DFT results

Pd(AsF6)2 (P-1) by r²SCAN+rVV10 => net magnetization 0.00 Bohr magnetons per atom
Ba2Mg(BO3)2 (R-3m), oxygen vacancy by r²SCAN with HSE06 band edges => photoluminescence linewidth at room temperature for recombination of a conduction-band electron with the defect in charge state +1 0.78 eV
Ca2MnAs2 (Cmc21) by r²SCAN and PBEsol+U => elastic modulus c44 29.2 GPa, elastic modulus c55 39.2 GPa, elastic modulus c66 37.5 GPa
tetragonal Cu2HgSiTe4(001) on an orthorhombic CaNb2O4(100) substrate by r²SCAN+rVV10 with HSE06 band edges => valence band step from CaNb2O4 to Cu2HgSiTe4 -0.08 eV, conduction band step from CaNb2O4 to Cu2HgSiTe4 -1.48 eV
ZnMnCr2O6 (R3) by hybrid DFT (HSE06) => computed band gap 2.79 eV
Hf5Fe4Au (P4/mmm) by optB86b-vdW (remark: doubtful: it includes the strain energy of another functional's geometry) => ΔEf -0.41 eV per atom
KAgZrF6 (P312), neutral hydrogen interstitial, 27-atom host supercell, chemical potentials taken from the elemental phases by DFT (r2SCAN) => formation energy E_f 1.22 eV
CoPd2Te6 (C2/m) by r²SCAN+rVV10 => energy cost of exfoliation per unit area (ΔE_exf) 37.5 meV Å⁻², E_exfol/atom 170 meV atom⁻¹, density of states D(EF) of the free-standing layer 0.22 per eV per atom, work function W of the 2D sheet 4.99 eV, overall nucleus-to-nucleus thickness of the 2D sheet 2.97 Å
cubic HfN(100)/cubic In2O3(100) stack by r²SCAN+rVV10 => minimum atom–atom distance between film and substrate 1.86 Å
LiNpVO6 (P-1) by DFT (r2SCAN) => VB1–VB2 splitting in the spin channel of the VBM 0.05 eV, depth of the opposite-spin valence-band top below the VBM 0.89 eV
AgAlSiSe4 (I-4), mobile holes (h⁺) by HSE06 with spin–orbit coupling => Seebeck coefficient α for a doping density of 1e+18/cm³ at 900 K 768 uV/K, Seebeck coefficient α for a doping density of 1e+19/cm³ at 900 K 569 uV/K, Seebeck coefficient α for a doping density of 1e+20/cm³ at 900 K 372 uV/K, Seebeck coefficient α for a doping density of 1e+21/cm³ at 900 K 179 uV/K
AgCd2GaTe4 (I-42m) by HSE06 with spin–orbit coupling => Sa (undoped, 600 K) -676 uV/K, Sa (undoped, 900 K) -430 uV/K, Seebeck coefficient Sc of the undoped material at 600 K -653 uV/K, Seebeck coefficient Sc of the undoped material at 900 K -419 uV/K
Ga4BiAs3 (P-43m) by r²SCAN+rVV10 => phonon band centre 163 1/cm, first-moment Debye temperature 313 K, maximum phonon gap 0 1/cm, phonon zero-point energy EZP 30.3 meV atom⁻¹, constant-volume specific heat capacity at 298 K 0.263 J/g·K
Ho2OsB6 (Pbam) by DFT (r2SCAN) => optical reflectivity R at 450 nm 44 %, optical reflectivity R at 550 nm 44 %, optical reflectivity R at 633 nm 44 %, optical reflectivity R at 650 nm 44 %
Ta4NiGa (P4/mcc), (102)-oriented surface, non-spin-polarized by DFT (r2SCAN) => work function 4.07 eV
C4H8N10S8 (P-1) by HSE06+D3(BJ) => softest optical mode frequency at q = 0 (negative if unstable) 42.11 1/cm
hexagonal boron nitride, magnesium-for-boron substitution adjacent to antisite nitrogen on the boron sublattice by DFT (r2SCAN) => binding energy of the complex for (Mg_{B}–N_{B})⁺² formed from Mg_{B}⁺¹ + N_{B}⁺¹ (> 0 is attractive) 1.30 eV, binding energy of the complex for (Mg_{B}–N_{B})⁺¹ formed from Mg_{B}⁰ + N_{B}⁺¹ (> 0 is attractive) 1.93 eV, binding energy of the complex for (Mg_{B}–N_{B})⁰ formed from Mg_{B}⁻¹ + N_{B}⁺¹ (> 0 is attractive) 2.01 eV, binding energy of the complex for (Mg_{B}–N_{B})⁻¹ formed from Mg_{B}⁻¹ + N_{B}⁰ (> 0 is attractive) 0.54 eV
BaCuSi2P3 (P21/m), conduction electrons by r²SCAN with spin–orbit coupling (remark: The undoped crystal's own electrons and holes change the coefficient by 10 μV/K or more up to 10¹⁸ per cm³ at 900 K, and the second set's often at heavier doping and lower temperature too. Those values hang on the gap, and on giving electrons and holes the same relaxation time. r2SCAN usually makes a gap too narrow. HSE06 gives these bands a gap of 1.13 eV) => Seebeck coefficient α for a doping density of 1e+18/cm³ at 600 K -495 uV/K, Seebeck coefficient α for a doping density of 1e+19/cm³ at 600 K -300 uV/K, Seebeck coefficient α for a doping density of 1e+20/cm³ at 600 K -121 uV/K
BeGa2SnP4 (I-4) by DFT (r2SCAN) => bulk elastic modulus 83 GPa
Ti2CoPt2CuZn2 (P-4m2) by DFT (r2SCAN) => average net Bader charge per Ti atom 1.52 e, average net Bader charge per Co atom -0.19 e, average net Bader charge per Pt atom -1.58 e, average net Bader charge per Cu atom -0.25 e, average net Bader charge per Zn atom 0.28 e
TiFeCoGe (F-43m) by DFT (r2SCAN) => unscreened Drude plasma energy 3.61 eV, lowest bulk plasmon energy 20.64 eV, fraction of incident sunlight absorbed by an opaque specimen 50 %, VLT (10 nm film) 20 %, average interband contribution to Im(ε) in the 800–2500 nm range 16
CrTe2 (Cmce) by r²SCAN+rVV10 => density of states at the Fermi energy including spin-orbit interaction 0.45 per eV per atom
AuPS2 (Pm), +1% biaxial strain in the (100) plane by DD-r²SCANH => computed Eg^dir 1.902 eV
In2RhTa3O6F12 (P-3) by hybrid DFT (HSE06) => computed min. direct gap 4.35 eV, computed band gap including spin-orbit coupling 4.29 eV
Bi2SiO5 (Cmc21) by DFT (r2SCAN) => refractive index na (E ∥ a) 2.043, index of refraction for b-polarized light 2.171, refractive index for light polarized along the c axis 2.184
Ba2ZnTeO6 (R-3m), barium vacancy, Wyckoff site 6c, atomic coordinates 0, 0, 0.28 by r²SCAN with HSE06 band edges (remark: The perfect crystal gains by a distortion that a defect or a carrier set off in another calculation, so it is probably unstable at 0 K, and these numbers are for the undistorted form) => unpaired-electron count n_unp at a net charge of +1 1, unpaired-electron count n_unp at a net charge of 0 0.00, unpaired-electron count n_unp at a net charge of -1 1, unpaired-electron count n_unp at a net charge of -2 0.00
lime (CaO), neutral oxygen vacancy by DFT (r2SCAN) => total magnetic moment difference (cell with one vacancy minus perfect cell) 0.00 μB
La2Pd2Bi (P4/mbm) by r²SCAN+rVV10 => optical reflectivity R at 450 nm 47 %, optical reflectivity R at 550 nm 45 %, optical reflectivity R at 633 nm 49 %, optical reflectivity R at 650 nm 49 %
Ba2YAlS5 (Cmc21) by r²SCAN+rVV10 => energy above the ground-state hull 24 meV atom⁻¹, cohesive energy 5.29 eV per atom, crystallographic density Dx 3.91 g cm⁻³
ordered Hf0.75Ti0.25O2 (I-42m), nickel-for-hafnium substitution, 4d site at (0, 0.5, 0.25) by r²SCAN with HSE06 band edges => unpaired-electron count n_unp at a net charge of +3 3, unpaired-electron count n_unp at a net charge of 0 0.00, unpaired-electron count n_unp at a net charge of -1 3, unpaired-electron count n_unp at a net charge of -2 2, unpaired-electron count n_unp at a net charge of -3 3
NiRh2S4 (Fd-3m), (100) surface by BEEF-vdW, on RPBE's structures => BEEF-vdW hydrogen adsorption energy E_ads 0.00 eV
Ca2AgTaO6 (P21/m) by DFT (r2SCAN) => energy above the ground-state hull 63 meV atom⁻¹, cohesive energy 5.70 eV per atom, crystallographic density Dx 5.99 g cm⁻³, E_form (SOC) -2.496 eV per atom